Calculated properties

We ran r²SCAN+rVV10 on Pa2Rb2S5 in Cmce and found that its zz component of the Rb electric-field-gradient tensor in its principal axis system is -4.94 ×10²¹ V/m², its ηQ(Rb) is 0.62, its Rb quadrupolar coupling constant CQ (absolute value) is 16.0 MHz and its highest nuclear quadrupole resonance frequency of rubidium is 8.48 MHz.